Tm<sub>3</sub>N<sub>2</sub> (R-3m); r2SCAN+D4; energy barrier for interlayer sliding: 6.01 meV Å⁻²; interlayer slip barrier (harder-to-shear interface if there are two): 6.01 meV Å⁻²
Sr<sub>2</sub>AgSn (Fm-3m); r²SCAN; mean Bader atomic volume of strontium: 21.1 Å3; mean Bader atomic volume of silver: 35.2 Å3; mean Bader atomic volume of tin: 47.9 Å3
Hf<sub>2</sub>Ni<sub>2</sub>SnGe (Pm); r²SCAN; energy above the hull (EAH): 20 meV atom⁻¹; E<sub>coh</sub>: 5.58 eV/atom; density: 10.48 g cm⁻³; formation energy with SOC: -0.721 eV/atom
KLiPuCl<sub>5</sub> (C2/c); r2SCAN+rVV10; saturation magnetic polarisation J<sub>s</sub>: 0.25 T
Zr<sub>7</sub>NbN<sub>8</sub> (Fm-3m); r²SCAN; cell volume per atom: 12 A^3/atom
U<sub>4</sub>Ru<sub>7</sub>As<sub>6</sub> (Im-3m); r²SCAN; U 6d partial density of states at the Fermi level per eV per U atom: 0.41; U 5f partial density of states at the Fermi level per eV per U atom: 0.61; Ru 4d partial density of states at the Fermi level per eV per Ru atom: 0.34; As 4s partial density of states at the Fermi level per eV per As atom: 0.025; As 4p partial density of states at the Fermi level per eV per As atom: 0.12
SrCeF<sub>6</sub> (Fm-3m); r2SCAN shifted to the HSE06 gap; long-wavelength refractive index: 1.39; electronic contribution to the dielectric constant: 1.92; refractive index at a wavelength of 589 nm: 1.40; Abbe's number: 45; direct optical absorption onset E<sub>onset</sub> at 1 μm⁻¹: 5.82 eV; calculated offset of the absorption onset above the band gap: 0.23 eV
Mn<sub>2</sub>Pt (Cmcm); r²SCAN; density: 11.49 g cm⁻³; energy relative to competing phases: -3 meV atom⁻¹; E<sub>coh</sub>: 4.62 eV/atom; density of states at the Fermi energy: 0.29 per eV per atom
Na<sub>3</sub>NpO<sub>4</sub>(OH)<sub>2</sub>·2H<sub>2</sub>O (P2<sub>1</sub>/c); r2SCAN shifted to the HSE06 gap; direct optical absorption onset E<sub>onset</sub> at 1 μm⁻¹: 3.74 eV; calculated offset of the absorption onset above the band gap: 0.14 eV; direct optical absorption onset E<sub>onset</sub> at 10 μm⁻¹: 4.84 eV; α<sub>dir</sub>(589 nm): 0.00 per μm; ideal solar conversion efficiency of a 0.5 micron thick PV cell without phonon-assisted absorption: 0.4 %
Cu2GaMnSe4 (Aem2); CHGNet 0.3.0 (machine-learned potential) (remark: not the ground state); ΔE relative to the I-42m configuration: 6.499 meV atom⁻¹
NaCd<sub>2</sub>InS<sub>4</sub> (I-42m), (100)-oriented surface, 12.1-Å-thick slab; HISS; calculated minimum vertical band gap: 2.772 eV
Sc<sub>3</sub>Cu<sub>4</sub>Zn<sub>2</sub> (C2/m); r²SCAN; spectral width of the hyperbolic regime: 0.00 eV; absorptive part ε<sub>2</sub> of the interband dielectric function averaged from 800 to 2500 nm: 41
Ccce AuSn4(001) on P21/m PbTi3O7(001); r2SCAN+rVV10; shortest nearest-neighbour distance across the interface: 2.12 Å; interface dipole: 1.10 eV
CdNpI<sub>6</sub> (P-31m); r2SCAN+rVV10; net magnetization: 0.0 μB/atom
cobalt (P6/mmm), (0001)-oriented surface, 8.8-Å-thick slab; HSE06; calculated energy band gap: 0.0 eV [experimental value: bulk Co (phase not stated): band gap = 0 eV (a metal, no gap)]
BaSrAg<sub>2</sub>P<sub>2</sub> (P-3m1), holes in the valence band; r2SCAN + SOC (remark: The undoped crystal's own electrons and holes change the coefficient by 10 μV/K or more up to 10¹⁹ per cm³ at 600 K and up to 10¹⁹ at 900 K, and the second set's often at heavier doping and lower temperature too. Those values hang on the gap, and on giving electrons and holes the same relaxation time. r2SCAN usually makes a gap too narrow. HSE06 gives these bands a gap of 0.72 eV); 300 K Seebeck coefficient when doped to 1e+18 carriers per cubic centimeter: 375 μV K⁻¹; 300 K Seebeck coefficient when doped to 1e+19 carriers per cubic centimeter: 194 μV K⁻¹; 300 K Seebeck coefficient when doped to 1e+20 carriers per cubic centimeter: 62 μV K⁻¹
indium titanate (Cmcm), n-type conduction; r2SCAN + SOC; 900 K Seebeck coefficient when doped to 1e+18 carriers per cubic centimeter: -703 μV K⁻¹; 900 K Seebeck coefficient when doped to 1e+19 carriers per cubic centimeter: -505 μV K⁻¹; 900 K Seebeck coefficient when doped to 1e+20 carriers per cubic centimeter: -310 μV K⁻¹; 900 K Seebeck coefficient when doped to 1e+21 carriers per cubic centimeter: -138 μV K⁻¹
ScGa<sub>3</sub> (P6<sub>3</sub>/mmc), (20-21)-oriented surface; r²SCAN; workfunction: 4.1 eV
Zr<sub>2</sub>FeNi<sub>3</sub> (R-3m); r²SCAN; interband imaginary permittivity ε″ at 0.5 eV: 85; interband imaginary permittivity ε″ at 0.75 eV: 62; interband imaginary permittivity ε″ at 1 eV: 50; interband imaginary permittivity ε″ at 1.25 eV: 40; interband imaginary permittivity ε″ at 1.5 eV: 35; interband imaginary permittivity ε″ at 2 eV: 27
In3(BF4)2 (R-3m); r²SCAN; mean Bader atomic volume of indium: 30.1 Å3; mean Bader atomic volume of boron: 1.0 Å3; mean Bader atomic volume of fluorine: 15.4 Å3
3R-MoSe2 (R3m), carriers: electrons; full matrix elements in PBEsol, on HSE06's bands (remark: not converged); μ<sub>n</sub> computed using full matrix elements: 240 cm²/(V s)
SrYCuTe2S (Cmcm); HSE06; calculated energy band gap: 1.2 eV
CaAl<sub>2</sub>Ge<sub>2</sub> (P-3m1); r²SCAN; Al quadrupolar coupling constant C<sub>Q</sub> (absolute value): 1.08 MHz; highest-frequency Al NQR line: 0.324 MHz; principal component of the electric field gradient at the germanium site: 0.46 ×10²¹ V/m²; germanium electric field gradient (EFG) asymmetry parameter: 0.00; Ge quadrupolar coupling constant C<sub>Q</sub> (absolute value): 2.19 MHz; highest-frequency Ge NQR line: 0.366 MHz
CdHg3H4Br4 (P1); PBEsol; formation energy from the elements: -0.4 eV/atom